r²SCAN gives monoclinic Cr<sub>3</sub>Se<sub>4</sub> [#12] a constant-volume heat capacity at 50 K of 44.8 J/(mol K), a constant-volume heat capacity at 100 K of 109.2 J/(mol K), a constant-volume heat capacity at 200 K of 153.3 J/(mol K), a constant-volume heat capacity at 298 K of 164.5 J/(mol K), a constant-volume heat capacity at 600 K of 172.2 J/(mol K) and a constant-volume heat capacity at 1000 K of 173.6 J/(mol K).

r²SCAN gives Ag1 Se1 Y2 [#63] an E_above_hull of 0.0 meV per atom, an atomization energy per atom of 4.59 eV per atom, a DOS(E<sub>F</sub>) of 0.50 per eV per atom, an unenhanced Sommerfeld coefficient γ of 4.72 mJ/(mol K²) and a volumetric mass density of 6.17 g cm⁻³.

r2SCAN+rVV10 gives In2Te5(I) (In2Te5) [Cc] a lattice vibrational entropy at 50 K of 75.6 J/(mol K), a lattice vibrational entropy at 100 K of 161.0 J/(mol K), a lattice vibrational entropy at 200 K of 269.5 J/(mol K), a lattice vibrational entropy at 298 K of 336.7 J/(mol K), a lattice vibrational entropy at 600 K of 457.1 J/(mol K) and a lattice vibrational entropy at 1000 K of 546.0 J/(mol K).

r²SCAN predicts that Cu1 Mg1 P1 [#62] has a constant-volume heat capacity at 50 K of 15.6 J/(mol K), a constant-volume heat capacity at 100 K of 39.9 J/(mol K), a constant-volume heat capacity at 200 K of 61.5 J/(mol K), a constant-volume heat capacity at 298 K of 68.4 J/(mol K), a constant-volume heat capacity at 600 K of 73.2 J/(mol K) and a constant-volume heat capacity at 1000 K of 74.1 J/(mol K).

r²SCAN predicts that Al1 Mg1 Pd6 [#123] has an E_above_hull of 29 meV per atom, an atomization energy per atom of 4.27 eV per atom, a DOS(E<sub>F</sub>) of 0.81 per eV per atom, an unenhanced Sommerfeld coefficient γ of 15.28 mJ/(mol K²) and a volumetric mass density of 9.65 g cm⁻³.

r2SCAN+rVV10 gives As<sub>36</sub>S<sub>33</sub>Se<sub>31</sub> glass (remark: a learned potential made the glass) a vibrational entropy at 300 K of 4.55 k_B per atom and a ZPE of 32.1 meV per atom.

r2SCAN+rVV10 gives ordered Mg<sub>0.5</sub>Zn<sub>0.5</sub>Te [#33] a constant-volume heat capacity at 50 K of 20.0 J/(mol K), a constant-volume heat capacity at 100 K of 34.6 J/(mol K), a constant-volume heat capacity at 200 K of 44.8 J/(mol K), a constant-volume heat capacity at 298 K of 47.4 J/(mol K), a constant-volume heat capacity at 600 K of 49.2 J/(mol K) and a constant-volume heat capacity at 1000 K of 49.6 J/(mol K).

r²SCAN gives E-phase TiNiSi a constant-volume heat capacity at 50 K of 6.6 J/(mol K), a constant-volume heat capacity at 100 K of 27.9 J/(mol K), a constant-volume heat capacity at 200 K of 54.3 J/(mol K), a constant-volume heat capacity at 298 K of 64.2 J/(mol K), a constant-volume heat capacity at 600 K of 72.0 J/(mol K) and a constant-volume heat capacity at 1000 K of 73.8 J/(mol K).

r²SCAN gives zircon-type YAsO4 [I41/amd] a lattice vibrational entropy at 50 K of 5.4 J/(mol K), a lattice vibrational entropy at 100 K of 25.8 J/(mol K), a lattice vibrational entropy at 200 K of 73.2 J/(mol K), a lattice vibrational entropy at 298 K of 112.8 J/(mol K), a lattice vibrational entropy at 600 K of 199.2 J/(mol K) and a lattice vibrational entropy at 1000 K of 271.2 J/(mol K).

r²SCAN gives As1 Ga1 S2 Y4 [#10] an E_above_hull of 55 meV per atom, an atomization energy per atom of 5.27 eV per atom, a DOS(E<sub>F</sub>) of 0.21 per eV per atom, an unenhanced Sommerfeld coefficient γ of 3.92 mJ/(mol K²) and a volumetric mass density of 5.03 g cm⁻³.

r2SCAN, harmonic gives Ni2 Sb1 Te1 [#187] a high-to-low edge ratio of the lowest-lying vibrational band gap at the r2SCAN level (1 if no gap opens) of 1, a r2SCAN ZPE of 25.4 meV per atom and a vibrational entropy S<sub>vib</sub> at 298 K (r2SCAN) of 149.2 J/(mol K).

r²SCAN predicts that Al2 In2 Rh1 Sr1 [#51] has an E_above_hull of 117 meV per atom, an atomization energy per atom of 3.84 eV per atom, a DOS(E<sub>F</sub>) of 0.22 per eV per atom, an unenhanced Sommerfeld coefficient γ of 3.12 mJ/(mol K²) and a volumetric mass density of 6.08 g cm⁻³.

r²SCAN predicts that Co3 Fe1 [#123] has an E_above_hull of 110 meV per atom, an atomization energy per atom of 4.71 eV per atom, a DOS(E<sub>F</sub>) of 0.62 per eV per atom, an unenhanced Sommerfeld coefficient γ of 5.84 mJ/(mol K²) and a volumetric mass density of 8.71 g cm⁻³.

r²SCAN gives Ta2MoPt [P4/mmm] an E_above_hull of 82 meV per atom, an atomization energy per atom of 7.19 eV per atom, a DOS(E<sub>F</sub>) of 0.77 per eV per atom, an unenhanced Sommerfeld coefficient γ of 7.24 mJ/(mol K²), a volumetric mass density of 16.34 g cm⁻³ and a DFT+SOC formation energy of -0.392 eV per atom.

Measurements on Hg1 Te1 (F-43m) find a linear thermal expansion coefficient of 4.6 10⁻⁶/K (300 K), a Grüneisen parameter of -1.2 (zincblende, low-temperature limit, from thermal expansion), a heat capacity of 53.8 J/(mol K) (300 K) and a standard entropy of 27 cal/(mol K) (298 K). GGA-PBEsol predicts that Hg1 Te1 [#216] has a linear CTE α<sub>avg</sub> (300 K) of 5.572 10⁻⁶/K, a mode-averaged Grüneisen parameter at T = 300 K of 0.598, a heat capacity C<sub>p</sub> at 300 K of 49.14 J/(mol K) and an entropy S at T = 298.15 K of 106.36 J/(mol K).

r2SCAN+U gives O4 Sr2 V1 [#14] a lattice vibrational entropy at 50 K of 14.0 J/(mol K), a lattice vibrational entropy at 100 K of 50.4 J/(mol K), a lattice vibrational entropy at 200 K of 119.0 J/(mol K), a lattice vibrational entropy at 298 K of 172.2 J/(mol K), a lattice vibrational entropy at 600 K of 280.7 J/(mol K) and a lattice vibrational entropy at 1000 K of 366.1 J/(mol K).

r²SCAN predicts that CeSmHo2N4 [P2/m] has an E_above_hull of 20 meV per atom, a DOS(E<sub>F</sub>) of 0.40 per eV per atom, an unenhanced Sommerfeld coefficient γ of 7.52 mJ/(mol K²), a volumetric mass density of 9.22 g cm⁻³ and a net moment μ<sub>net</sub> not counting the 4f electrons of Sm and Ho of 0.00 μB per formula unit.

r²SCAN gives As1 Cu1 Ga2 S2 [#119] a lattice vibrational entropy at 50 K of 21.6 J/(mol K), a lattice vibrational entropy at 100 K of 62.4 J/(mol K), a lattice vibrational entropy at 200 K of 134.4 J/(mol K), a lattice vibrational entropy at 298 K of 186.6 J/(mol K), a lattice vibrational entropy at 600 K of 285.6 J/(mol K) and a lattice vibrational entropy at 1000 K of 361.2 J/(mol K).

r²SCAN gives Pt5 Rh1 [#65] an E_above_hull of 3 meV per atom, an atomization energy per atom of 5.65 eV per atom, a DOS(E<sub>F</sub>) of 1.22 per eV per atom, an unenhanced Sommerfeld coefficient γ of 17.28 mJ/(mol K²), a volumetric mass density of 19.73 g cm⁻³ and a DFT+SOC formation energy of -0.012 eV per atom.

r²SCAN gives In1 Ni2 Pt9 [#123] an E_above_hull of 24 meV per atom, an atomization energy per atom of 5.42 eV per atom, a DOS(E<sub>F</sub>) of 1.06 per eV per atom, an unenhanced Sommerfeld coefficient γ of 29.9 mJ/(mol K²), a volumetric mass density of 18.44 g cm⁻³ and a DFT+SOC formation energy of -0.169 eV per atom.

r²SCAN gives Al1 Te2 Zr6 [#189] a lattice vibrational entropy at 50 K of 33.3 J/(mol K), a lattice vibrational entropy at 100 K of 111.6 J/(mol K), a lattice vibrational entropy at 200 K of 234.9 J/(mol K), a lattice vibrational entropy at 298 K of 317.7 J/(mol K), a lattice vibrational entropy at 600 K of 469.8 J/(mol K) and a lattice vibrational entropy at 1000 K of 583.2 J/(mol K).

PBEsol+DMFT predicts that As1 Au1 N2 V4 [#187] has a Sommerfeld coefficient γ of 18.392 mJ/(mol K²).

r2SCAN, harmonic predicts that Ga2 Mn1 [#123] has a vibrational entropy S<sub>vib</sub> at 298 K (r2SCAN) of 97.5 J/(mol K), a highest Γ-point phonon frequency without LO-TO splitting (r2SCAN) of 296 1/cm, a max. imag. phonon freq. (r2SCAN, listed as negative, 0 if none) of 0 1/cm, a r2SCAN frequency of the lowest optical mode at Γ (negative values denote imaginary frequencies) of 122 1/cm, an average phonon frequency ⟨ω⟩ calculated with r2SCAN of 176 1/cm and a r2SCAN ZPE of 32.8 meV per atom.

r²SCAN gives Al2 Be1 S4 [#121] a lattice vibrational entropy at 50 K of 7.0 J/(mol K), a lattice vibrational entropy at 100 K of 32.9 J/(mol K), a lattice vibrational entropy at 200 K of 91.7 J/(mol K), a lattice vibrational entropy at 298 K of 142.8 J/(mol K), a lattice vibrational entropy at 600 K of 251.3 J/(mol K) and a lattice vibrational entropy at 1000 K of 337.4 J/(mol K).